Simulation summary

Formula; Space group; Method; Electrical resistivity of a square nanowire 8 nm wide at 300 K (r2SCAN) [μΩ·cm]
ScTi2B4C; R-3m; r2SCAN; 25.3